Simulation summary

| Formula | Space group | Theory | Result |
|---|---|---|---|
| rhombohedral Hg3Zn2Se5 | R3m | r²SCAN | unit cell volume (hexagonal axes) 801.2 Å³; number of formula units Z 3 |
| tetragonal RuAl2 | I4/mmm | GAM | unit cell volume (Z = 2) 82.36 Å³ |
| triclinic Cu2Ti5O11 | P-1 | r²SCAN | cell volume 457.6 Å³; number of formula units Z 2 |
| rock-salt ZrN | - | AM05 | unit cell volume 94.75 Å³; number of formula units Z 4 |
| orthorhombic Rb3AgAu3 | Cmcm | r2SCAN+rVV10 | conventional cell volume (28 atoms) 861.8 Å³ |
| triclinic C10H12P2O4 | P-1 | r2SCAN+D3(BJ) | unit cell volume 292.6 Å³; number of formula units Z 1 |
| tetragonal TiRh2Ni | P4/mmm | AM05 | volume of the unit cell (Z = 1) 51.47 Å³ |
| AlP | P42/mnm | LDA | unit cell volume (Z = 4) 168.3 Å³ |
| rhombohedral ScHfTi2N4 | R-3m | r²SCAN | volume of the conventional unit cell (hexagonal axes, Z = 3) 251.0 Å³ |
| NaLiBi2Te2Se2 | R-3m | r2SCAN+rVV10 | unit cell volume (hexagonal axes) 670.8 Å³; number of formula units Z 3 |
| tetragonal YCuSi | I4_1md | r²SCAN | cell volume V 225.0 Å³; number of atoms in the cell 12 |
| tetragonal CaAu2Ga2 | I4/mmm | r²SCAN | cell volume V 204.1 Å³; number of atoms in the cell 10 |